GFN1-xTB (tight binding) gives Ga5N4Sb (R3m, no. 160) a unit cell volume (hexagonal axes) of 446.2 Å³ and a number of formula units Z of 3. r2SCAN meta-GGA predicts that Re4IrN (P-6m2) has a volume of the unit cell (6 atoms) of 77.70 Å³. DFT (PBEsol) gives CrCs2O4 (Pnma, no. 62) a unit-cell volume of 579.3 Å³ and a number of formula units Z of 4. WC gives ScCs3F6 (Fm-3m, no. 225) a unit-cell volume (Z = 4) of 868.9 Å³. r2SCAN-L predicts that Ir2Yb (Fd-3m, no. 227) has a cell volume V (24 atoms) of 424.9 Å³. MACE-MPA-0 (machine-learned potential) gives Sr2TiIrO6 (P4/mcc) a unit cell volume (Z = 2) of 249.7 Å³. GFN1-xTB (tight binding) predicts that Al3PAs2 (P3m1) has a unit cell volume of 129.1 Å³ and a number of formula units Z of 1. r2SCAN meta-GGA gives Au3InO2 (Pmma, no. 51) a cell volume V (12 atoms) of 231.7 Å³.